{"formula": "monoclinic Ba2MoO3F4", "sg": "Cc", "xc": "DFT (r2SCAN)", "unit-cell volume [Å³]": 626.0, "number of formula units Z": 4}
{"formula": "RbH2I2Br", "sg": "Cm", "xc": "r²SCAN+rVV10", "unit-cell volume (12 atoms) [Å³]": 389.8}
{"formula": "orthorhombic TiNbSn2", "sg": "Pmm2", "xc": "DFT (r2SCAN)", "unit-cell volume (44 atoms) [Å³]": 892.3, "volume per atom [Å³]": 20.28}
{"formula": "orthorhombic TaZr2MoP4", "sg": "Pmm2", "xc": "DFT-LDA", "cell volume [Å³]": 129.8, "number of atoms in the cell": 8}
{"formula": "tetragonal HfRh2Cu", "sg": "P4/mmm", "xc": "DFT (PBEsol)", "volume of the conventional unit cell [Å³]": 57.41, "number of atoms in the cell": 4, "volume per atom [Å³]": 14.35}
{"formula": "AgCuAs2Te2", "sg": "Pmn21", "xc": "PBE+D3(BJ)", "conventional cell volume [Å³]": 321.0, "number of atoms in the cell": 12, "volume per atom [Å³]": 26.75}
{"formula": "Si2N2O", "sg": "Cmc21", "xc": "MACE-MPA-0 (machine-learned potential)", "volume of the unit cell (20 atoms) [Å³]": 243.9}
{"formula": "tetragonal Ga4NP2As", "sg": "P-4m2", "xc": "LAK", "conventional cell volume (Z = 1) [Å³]": 152.5}
{"formula": "YScVAsO8", "sg": "I-4m2", "xc": "DFT (r2SCAN)", "volume of the unit cell (Z = 2) [Å³]": 300.5}
{"formula": "cubic LiTiPd2", "sg": "Fm-3m", "xc": "DFT (PBEsol)", "volume of the conventional unit cell (Z = 4) [Å³]": 225.1}
{"formula": "orthorhombic V4Nb2MoWTe16", "sg": "Amm2", "xc": "rVV10", "cell volume V [Å³]": 1291, "number of formula units Z": 2, "volume per atom [Å³]": 26.90}
{"formula": "hexagonal TiMoS2Te2", "sg": "P-6m2", "xc": "optB88-vdW", "volume of the unit cell [Å³]": 133.8, "number of atoms in the cell": 6, "volume per atom [Å³]": 22.31}
{"formula": "rhombohedral Sr4As2HBr", "sg": "R-3m", "xc": "DFT (PBEsol)", "cell volume (hexagonal axes, Z = 3) [Å³]": 695.6}
{"formula": "orthorhombic Au3SnBiSb", "sg": "Cmcm", "xc": "r²SCAN+SOC", "cell volume (Z = 4) [Å³]": 574.5}
{"formula": "Cs2Te5", "sg": "C2/m", "xc": "PET-OMAD-S (machine-learned potential)", "unit-cell volume [Å³]": 555.9, "number of atoms in the cell": 14}
{"formula": "hexagonal Sc2Ni2N3Cl3", "sg": "P-6m2", "xc": "PET-OMat-S (machine-learned potential)", "unit cell volume (Z = 1) [Å³]": 153.2}
{"formula": "tetragonal YCrO4", "sg": "I41/amd", "xc": "vdW-DF3-opt2", "volume of the conventional unit cell [Å³]": 315.8, "number of formula units Z": 4, "volume per atom [Å³]": 13.16}
{"formula": "monoclinic GaSb", "sg": "C2/m", "xc": "PET-OMAD-S (machine-learned potential)", "unit cell volume (8 atoms) [Å³]": 230.1, "volume per atom [Å³]": 28.77}
{"formula": "monoclinic GaIn3PAs3", "sg": "Cm", "xc": "PET-OMat-S (machine-learned potential)", "cell volume (16 atoms) [Å³]": 437.3}
{"formula": "NiAs-type CrTe", "xc": "DFT (PBEsol)", "volume of the conventional unit cell [Å³]": 85.25, "number of formula units Z": 2}
{"formula": "cubic Bi3Sc2Al3O12", "sg": "Ia-3d", "xc": "DFT (r2SCAN)", "volume of the conventional unit cell [Å³]": 1998, "number of atoms in the cell": 160}
{"formula": "Pb9TiO11", "sg": "P4", "xc": "HSE06+D3", "cell volume V (Z = 1) [Å³]": 370.0}
{"formula": "hexagonal Hf4AuC2P", "sg": "P-6m2", "xc": "DFT (r2SCAN)", "volume of the unit cell [Å³]": 126.2, "number of formula units Z": 1, "volume per atom [Å³]": 15.78}
{"formula": "monoclinic Cd2Zn3TeSSe3", "sg": "Pm", "xc": "PET-OMat-S (machine-learned potential)", "unit cell volume [Å³]": 529.2, "number of formula units Z": 2}